Simulation summary

NbP$_{4}$O$_{12}$ in C2/c by r2SCAN meta-GGA -> Néel temperature 1.5 K, T$_{ord}$ (mean field) 2.8 K, θ$_{CW}$ -1.3 K, magnon band width 2.0 meV, spin-wave velocity v$_{sw}$ (maximum) 0.94 km/s, smallest spin wave velocity 0.25 km/s
KTlS (100) in P2$_{1}$/m, 16.7 Å thick by vdW-DF3-opt1 -> surface electron affinity 2.13 eV
ScAs$_{5}$O$_{14}$ in Pnma by r2SCAN meta-GGA -> net magnetic moment μ 0.00 μ_B/atom
Fe6GeSi in P4/mmm, (101) surface, ending in half a plane of Fe over GeSi, 2 Fe and 2 Fe and, on the other side, ending in half a plane of Fe over 2 Fe, 2 Fe and GeSi by r2SCAN meta-GGA -> average surface formation energy 2.12 J m-2, mean tensile surface stress τ (in-plane average) 2.0 N/m